Simulation summary

r2SCAN+U gives the silver chromium oxide AgCr3O8 in #12 an energy above hull of 0.0 meV/atom and a density of 4.07 g/cm³.
r2SCAN gives the lead cobalt protactinium sulfide Pb2CoPaS5 in #36 an energy above hull of 10 meV/atom, a cohesive energy of 4.55 eV/atom, a density of 6.70 g/cm³ and a formation energy with spin-orbit coupling of -0.996 eV/atom.
r2SCAN+rVV10 predicts that the barium lanthanum bismuth sulfide Ba3LaBiS6 in #167 has an energy above hull of 0.0 meV/atom, a cohesive energy of 4.95 eV/atom, a density of 5.02 g/cm³ and a formation energy with spin-orbit coupling of -2.014 eV/atom.
r2SCAN+rVV10 predicts that the francium copper uranium telluride FrCuUTe3 in #63 has an energy above hull of 0.0 meV/atom, a density of 7.06 g/cm³ and a formation energy with spin-orbit coupling of -0.947 eV/atom.